First-principles data

PdMoTiZr [F-43m] | PET-MAD-S 1.6 (machine-learned potential) | frequency of the lowest Γ-point optical mode (negative values denote imaginary frequencies) 164.4 cm-1
BiCuLi2 [Cmcm] | DFT-HSE06 | frequency of the lowest Γ-point optical mode (negative values denote imaginary frequencies) 39.28 cm-1